Q: What does r2SCAN+U give for Fe3B7O13I (R3c)?
A: The crystal density is 4.16 g/cm³ and the energy above the convex hull of competing phases is -47 meV per atom.

Q: What does DFT (LDA) give for a two-dimensional (2D) nanosheet of GeBiSbTe4 (R3m) (1-layer slab) (remark: doubtful: it includes the strain energy of another functional's geometry)?
A: The cleavage energy is 0.28 J m⁻².